First-principles data

zinc-blende gallium arsenide, carbon–arsenic defect pair (C<sub>As</sub>–As<sub>Ga</sub>) by DFT (r2SCAN) => complex binding energy ((As<sub>Ga</sub>-C<sub>As</sub>)[+1] from As<sub>Ga</sub>[+2] + C<sub>As</sub>[−1], energy cost of separating the pair) 0.51 eV, complex binding energy ((As<sub>Ga</sub>-C<sub>As</sub>)[0] from As<sub>Ga</sub>[+1] + C<sub>As</sub>[−1], energy cost of separating the pair) 0.27 eV, complex binding energy ((As<sub>Ga</sub>-C<sub>As</sub>)[−1] from As<sub>Ga</sub>[0] + C<sub>As</sub>[−1], energy cost of separating the pair) 0.07 eV
bixbyite scandium oxide, vacancy–nitrogen defect pair (V<sub>O</sub>–N<sub>O</sub>) by hybrid DFT (HSE06) => complex binding energy ((N<sub>O</sub>-V<sub>O</sub>)[+4] from N<sub>O</sub>[+2] + V<sub>O</sub>[+2], energy cost of separating the pair) -0.53 eV, complex binding energy ((N<sub>O</sub>-V<sub>O</sub>)[+2] from N<sub>O</sub>[0] + V<sub>O</sub>[+2], energy cost of separating the pair) 0.29 eV, complex binding energy ((N<sub>O</sub>-V<sub>O</sub>)[+1] from N<sub>O</sub>[−1] + V<sub>O</sub>[+2], energy cost of separating the pair) 0.84 eV, complex binding energy ((N<sub>O</sub>-V<sub>O</sub>)[0] from N<sub>O</sub>[−1] + V<sub>O</sub>[+1], energy cost of separating the pair) 0.41 eV, complex binding energy ((N<sub>O</sub>-V<sub>O</sub>)[−1] from N<sub>O</sub>[−1] + V<sub>O</sub>[0], energy cost of separating the pair) 0.07 eV
HZO (HfZrO<sub>4</sub>) in Pc, #7, silicon–aluminum defect pair (Si<sub>Hf</sub>–Al<sub>Zr</sub>), atomically ordered alloy by hybrid DFT (HSE06) (remark: some electrons of Al_Zr–Si_Hf(-3) may be the host's own; some electrons of Si_Hf(-2) may be the host's own) => complex binding energy ((Al<sub>Zr</sub>-Si<sub>Hf</sub>)[−3] from Al<sub>Zr</sub>[−1] + Si<sub>Hf</sub>[−2], energy cost of separating the pair) -0.05 eV
monoclinic zirconia in P2<sub>1</sub>/c, #14, tantalum–strontium defect pair (Ta<sub>Zr</sub>–Sr<sub>Zr</sub>) by hybrid DFT (HSE06) (remark: the host may rearrange around Sr_Zr–Ta_Zr(+1); the host may rearrange around Sr_Zr(+2)) => complex binding energy (Fermi level at the host's own trapped hole's level, energy cost of separating the pair) -0.27 eV
alpha-quartz germanium dioxide in P3<sub>1</sub>21, #152, yttrium–nitrogen defect pair (Y<sub>Ge</sub>–N<sub>O</sub>) by PBE0 (remark: N_O–Y_Ge can rearrange into a lower defect; the host may rearrange around N_O–Y_Ge(+1); Y_Ge can rearrange into a lower defect) => complex binding energy ((N<sub>O</sub>-Y<sub>Ge</sub>)[+1] from N<sub>O</sub>[+1] + Y<sub>Ge</sub>[0], energy cost of separating the pair) 2.82 eV
4H-silicon carbide, silicon–scandium defect pair (Si<sub>C</sub>–Sc<sub>Si</sub>) by hybrid DFT (HSE06) => complex binding energy (E<sub>F</sub> = E<sub>v</sub> + E<sub>g</sub>/2, energy cost of separating the pair) -0.26 eV, complex binding energy (n-type limit, E<sub>F</sub> = E<sub>c</sub>, energy cost of separating the pair) -0.26 eV, complex binding energy (neutral pair from neutral constituents, energy cost of separating the pair) 0.69 eV
HfSiO4 in I41/amd, vacancy of O next to interstitial H by DFT (r2SCAN) (remark: the atom fills the vacancy) => complex binding energy ((V<sub>O</sub>-H<sub>i</sub>)[+1] from V<sub>O</sub>[0] + H<sub>i</sub>[+1], energy cost of separating the pair) 2.18 eV
anatase titanium dioxide, vacancy–nitrogen defect pair (V<sub>O</sub>–N<sub>O</sub>) by hybrid DFT (HSE06) (remark: N_O–v_O(+7) may not be converged; a level of N_O–v_O may be missing) => complex binding energy (E<sub>F</sub> = E<sub>v</sub> + E<sub>g</sub>/2, energy cost of separating the pair) -0.35 eV
diamond-cubic germanium in Fd-3m, #227, hydrogen–tin defect pair (H<sub>i</sub>–Sn<sub>Ge</sub>) by hybrid DFT (HSE06) => complex binding energy ((Sn<sub>Ge</sub>-H<sub>i</sub>)[+1] from Sn<sub>Ge</sub>[0] + H<sub>i</sub>[+1], energy cost of separating the pair) -0.04 eV, complex binding energy ((Sn<sub>Ge</sub>-H<sub>i</sub>)[−1] from Sn<sub>Ge</sub>[0] + H<sub>i</sub>[−1], energy cost of separating the pair) 0.05 eV
baddeleyite-type hafnium oxide, silicon–barium defect pair (Si<sub>Hf</sub>–Ba<sub>Hf</sub>) by DFT (r2SCAN) (remark: the host may rearrange around Ba_Hf–Si_Hf(+1); a lower state of Ba_Hf–Si_Hf(+1) may be missing; the host may rearrange around Ba_Hf(+1); a lower state of Ba_Hf(+1) may be missing) => complex binding energy ((Ba<sub>Hf</sub>-Si<sub>Hf</sub>)[+1] from Ba<sub>Hf</sub>[+1] + Si<sub>Hf</sub>[0], energy cost of separating the pair) 2.07 eV
IGZO (InGaZnO<sub>4</sub>) in P2/m, #10, vacancy–tungsten defect pair (V<sub>Zn</sub>–W<sub>In</sub>), atomically ordered alloy by PBE0 (remark: W_In(+3) may not be converged) => complex binding energy ((W<sub>In</sub>-V<sub>Zn</sub>)[+2] from W<sub>In</sub>[+3] + V<sub>Zn</sub>[−1], energy cost of separating the pair) 1.65 eV, complex binding energy ((W<sub>In</sub>-V<sub>Zn</sub>)[+1] from W<sub>In</sub>[+3] + V<sub>Zn</sub>[−2], energy cost of separating the pair) 2.40 eV
hexagonal boron nitride, carbon–beryllium defect pair (C<sub>N</sub>–Be<sub>B</sub>) by DFT (r2SCAN) => complex binding energy ((Be<sub>B</sub>-C<sub>N</sub>)[+1] from Be<sub>B</sub>[0] + C<sub>N</sub>[+1], energy cost of separating the pair) 0.33 eV, complex binding energy ((Be<sub>B</sub>-C<sub>N</sub>)[0] from Be<sub>B</sub>[0] + C<sub>N</sub>[0], energy cost of separating the pair) 0.20 eV, complex binding energy ((Be<sub>B</sub>-C<sub>N</sub>)[−1] from Be<sub>B</sub>[−1] + C<sub>N</sub>[0], energy cost of separating the pair) -0.76 eV, complex binding energy ((Be<sub>B</sub>-C<sub>N</sub>)[−2] from Be<sub>B</sub>[−1] + C<sub>N</sub>[−1], energy cost of separating the pair) -1.86 eV